## C10H8O6Pb (No. 15)
HSE06 results
calculated direct band gap: 5.21 eV
calculated band gap with SOC: 5.07 eV
calculated direct gap Eg,dir with spin-orbit coupling included: 5.14 eV

## CaCu5-type Cu5Y(11-20)
r²SCAN results
vacuum work function: 4.0 eV

## Cu2GeSe3 (Cc), Se on Ge's site
r2SCAN with HSE06 band edges results
remark: further charges may be stable
unpaired-spin count for q = 0: 0.00
unpaired-spin count for q = -1: 1
unpaired-spin count for q = -2: 0.00

## LaMnO4 (I41/amd), at 600 K
r2SCAN+U results
a-axis lattice thermal conductivity of a single 100 nm grain: 2.9 W/m·K
lattice thermal conductivity along the b axis within a single 100 nm grain: 2.9 W/m·K
lattice thermal conductivity κL of an individual 100 nm crystallite along the c axis: 4.1 W/m·K

## Sn3Ti2O10 (No. 35)
r²SCAN results
clamped-ion dielectric permittivity ε(∞): 5.03
vibrational part of the static dielectric constant: 83.7
optical refractive index: 2.24
birefringence: 0.161
reflectivity below the band gap: 0.147
electronic part of the polarisability (αel): 23.5 Å³ per formula unit

## Fd-3m Fe3O4(100) on Pa-3 RuS2(100)
r2SCAN+rVV10 results
remark: this method failed a lab check: work of separation
W_sep: 1.45 J/m2

## Zn3AmAs3 (No. 194)
r²SCAN results
modulus of the Am atomic spin moment with SO coupling: 5.94 μB

## RbCsSiTe2Se (No. 12)
r2SCAN+rVV10 results
energy above hull (E_hull): 6 meV/atom
cohesive energy of the solid: 3.29 eV/atom
volumetric mass density: 4.05 g/cm^3
SOC-corrected formation energy: -0.930 eV/atom